{"compound": "CuAgGeS₂Te", "space_group": "#1", "method": "r2SCAN+D3(BJ)", "unit-cell volume [Å³]": 135.0, "number of atoms in the cell": 6}
{"compound": "Mn₂H₃", "space_group": "#164", "method": "r2SCAN", "unit-cell volume (Z = 1) [Å³]": 33.90}
{"compound": "V15WP64", "space_group": "C2", "method": "r2SCAN", "unit-cell volume (160 atoms) [Å³]": 2642}
{"compound": "CoCuAuAgSn₄", "space_group": "#8", "method": "r2SCAN", "unit-cell volume (16 atoms) [Å³]": 321.4}